DFT results

Ce4P5Pa in I4/m by r2SCAN → magnitude of the spin contribution to the cerium magnetic moment in the presence of SOC 0.86 μB
MoPtV2 in P4/mmm by r2SCAN → magnitude of the spin contribution to the vanadium magnetic moment in the presence of SOC 0.72 μB, magnitude of the spin contribution to the platinum magnetic moment in the presence of SOC 0.15 μB
AlMn2W in P4/mmm by r2SCAN → magnitude of the spin contribution to the manganese magnetic moment in the presence of SOC 2.66 μB
K3NpPb2Se6 in C2/m by r²SCAN+rVV10 → magnitude of the spin contribution to the neptunium magnetic moment in the presence of SOC 2.74 μB
AuCePb in P6_3/mmc by r2SCAN → magnitude of the spin contribution to the cerium magnetic moment in the presence of SOC 1.09 μB
RaCmCl5 in C2/c by r²SCAN+rVV10 → magnitude of the Cm spin magnetic moment with spin-orbit coupling 6.55 μB, total ms (with SOC) 6.84 μB per formula unit
IrNpO6Sr in P-31c by r²SCAN+U → magnitude of the spin contribution to the neptunium magnetic moment in the presence of SOC 1.07 μB, magnitude of the spin contribution to the iridium magnetic moment in the presence of SOC 0.41 μB
CuOPPa in P4/nmm by r2SCAN → magnitude of the spin contribution to the protactinium magnetic moment in the presence of SOC 0.48 μB, total ms (with SOC) 0.72 μB per formula unit